Simulation summary

Mo2 S3 Te1 (No. 156) / r2SCAN+D4 / cell volume: 118.8 Å³ / number of formula units Z: 1
Hf4NiZn (Cmmm) / HISS / cell volume (12 atoms): 226.7 Å³
ZrHfRu2 (P4/mmm) / HSE06 hybrid DFT / cell volume: 67.82 Å³ / number of formula units Z: 1
Re1 S3 Te1 W1 (No. 156) / rev-vdW-DF2 / cell volume (Z = 1): 115.8 Å³ / volume per atom: 19.30 Å³
Ti2Ir3RhSn2 (C222) / PET-MAD-S 1.6 (machine-learned potential) / cell volume: 252.0 Å³ / number of atoms in the cell: 16
Al2 Ta1 W1 (No. 65) / SCAN / cell volume (Z = 2): 124.7 Å³
C$_{18}$H$_{12}$N$_6$NiS$_4$ (No. 2) / r2SCAN+D3(BJ) / cell volume: 500.9 Å³ / number of formula units Z: 1 / volume per atom: 12.22 Å³
Nb1 W8 (No. 139) / r2SCAN meta-GGA / cell volume (Z = 2): 290.9 Å³